First-principles data

crystal  symmetry  method  density of states at the Fermi energy including spin-orbit interaction [per eV per atom]
Sc₄Te₅Se  C2/m  r2SCAN+rVV10  0.17
La4CuAu2Sb8  I-42m  r2SCAN+rVV10  0.36